PBE+U run on rhombohedral LiFe2Al3O8 (R3m) finished: cell volume (hexagonal axes) = 413.7 Å³, number of formula units Z = 3
r2SCAN run on trigonal Zr3Ge2C2 (P-3m1) finished: cell volume = 114.0 Å³, number of atoms in the cell = 7
r2SCAN run on Ga4Si (P63/mmc) finished: cell volume = 209.5 Å³, number of atoms in the cell = 10, volume per atom = 20.95 Å³
RPBE run on hexagonal lithium phosphide finished: cell volume = 122.3 Å³, number of formula units Z = 2, volume per atom = 15.29 Å³
WC run on rhombohedral In2Ga2AsP3 (R3m) finished: cell volume (hexagonal axes) = 577.5 Å³, number of atoms in the cell = 24
r2SCAN run on monoclinic Ba2Zn3Se5 (Cm) finished: cell volume (20 atoms) = 539.6 Å³, volume per atom = 26.98 Å³
r2SCAN run on monoclinic Ca2LaTaO6 (C2/m) finished: cell volume = 285.8 Å³, number of atoms in the cell = 20
PET-OMat-S (machine-learned potential) run on cubic scandium monotelluride (ScTe) (Fm-3m) finished: cell volume = 205.0 Å³, number of atoms in the cell = 8
Stillinger-Weber (force field) run on Zn3Se2Te (F222) finished: cell volume (Z = 4) = 593.5 Å³
PBEsol run on half-Heusler ScPdBi (F-43m) finished: cell volume = 265.1 Å³, number of formula units Z = 4, volume per atom = 22.09 Å³
r2SCAN run on hexagonal NdAuAl (P-62m) finished: cell volume = 200.3 Å³, number of atoms in the cell = 9
LDA run on CaCd2P2 (P-3m1) finished: cell volume = 104.6 Å³, number of atoms in the cell = 5